Q: What does DFT-r2SCAN give for Sc2IrZn (space group P4/mmm)?
A: The energy above hull is 7 meV/atom, the cohesive energy is 4.94 eV/atom, the states at Fermi level is 0.39 per eV per atom, the unenhanced Sommerfeld coefficient is 3.68 mJ/(mol K²), the density is 8.26 g/cm³ and the formation energy with spin-orbit coupling is -0.773 eV/atom.

Q: What does DFT-r2SCAN give for MoRh5Pt6 (space group Immm)?
A: The energy above hull is 35 meV/atom, the cohesive energy is 5.71 eV/atom, the states at Fermi level is 1.18 per eV per atom, the unenhanced Sommerfeld coefficient is 33.5 mJ/(mol K²), the density is 16.88 g/cm³ and the formation energy with spin-orbit coupling is -0.136 eV/atom.

Q: What does DFT-r2SCAN give for Sc2HfZn (space group P4/mmm)?
A: The energy above hull is 52 meV/atom, the cohesive energy is 4.14 eV/atom, the states at Fermi level is 0.87 per eV per atom, the unenhanced Sommerfeld coefficient is 8.20 mJ/(mol K²), the density is 6.62 g/cm³ and the formation energy with spin-orbit coupling is -0.173 eV/atom.

Q: What does DFT-r2SCAN give for RuCo2Al3 (space group P4/mmm)?
A: The lowest optical phonon at the zone centre (negative if imaginary) is 150.5 cm⁻¹, the mean linear thermal expansion coefficient at 300 K is 8.070 10⁻⁶/K, the mean Grüneisen parameter at 300 K is 1.626, the heat capacity at constant pressure at 300 K is 132.42 J/(mol K) and the entropy at 298.15 K is 131.16 J/(mol K).

Task: estimate the r2SCAN+U result for Ti2V2O7 (space group P1).
Answer: vibrational entropy (50 K) 10 J/(mol K), vibrational entropy (100 K) 41 J/(mol K), vibrational entropy (200 K) 119 J/(mol K), vibrational entropy (298 K) 191 J/(mol K), vibrational entropy (600 K) 352 J/(mol K) and vibrational entropy (1000 K) 485 J/(mol K)

Q: What does DFT-r2SCAN give for Mg4Co (space group Ibam)?
A: The energy above hull is 89 meV/atom, the cohesive energy is 2.22 eV/atom, the states at Fermi level is 0.36 per eV per atom, the unenhanced Sommerfeld coefficient is 4.30 mJ/(mol K²) and the density is 2.66 g/cm³.

Q: What does PBEsol+DMFT give for LaMnSiN (space group P4/nmm) (-3.6% uniaxial deformation along [001], cell otherwise fixed)?
A: The electronic heat capacity coefficient γ is 25.236 mJ/(mol K²).

Task: estimate the DFT-r2SCAN result for Y3ScC2Te2 (space group P3m1).
Answer: energy above hull 38 meV/atom, cohesive energy 5.58 eV/atom, states at Fermi level 0.12 per eV per atom, unenhanced Sommerfeld coefficient 2.24 mJ/(mol K²), density 5.73 g/cm³ and formation energy with spin-orbit coupling -1.053 eV/atom